r2SCAN+rVV10 gives SrPtBi$_{2}$ (No. 63) an imaginary part of the interband dielectric function at 3 eV of 9.7 and an imaginary part of the interband dielectric function at 5 eV of 8.1. DFT-r2SCAN gives Nb$_{5}$Pt$_{4}$Au (No. 123) an imaginary part of the interband dielectric function at 0.5 eV of 57, an imaginary part of the interband dielectric function at 0.75 eV of 37, an imaginary part of the interband dielectric function at 1 eV of 39, an imaginary part of the interband dielectric function at 1.25 eV of 38, an imaginary part of the interband dielectric function at 1.5 eV of 38 and an imaginary part of the interband dielectric function at 2 eV of 28. DFT-r2SCAN gives V$_{4}$W$_{3}$Mo$_{4}$ (No. 12) an imaginary part of the interband dielectric function at 0.5 eV of 93, an imaginary part of the interband dielectric function at 0.75 eV of 51, an imaginary part of the interband dielectric function at 1 eV of 41, an imaginary part of the interband dielectric function at 1.25 eV of 39, an imaginary part of the interband dielectric function at 1.5 eV of 32 and an imaginary part of the interband dielectric function at 2 eV of 25. DFT-r2SCAN gives Y$_{3}$Pd$_{8}$Cu (No. 160) an imaginary part of the interband dielectric function at 0.5 eV of 80, an imaginary part of the interband dielectric function at 0.75 eV of 63, an imaginary part of the interband dielectric function at 1 eV of 37, an imaginary part of the interband dielectric function at 1.25 eV of 29, an imaginary part of the interband dielectric function at 1.5 eV of 21 and an imaginary part of the interband dielectric function at 2 eV of 22.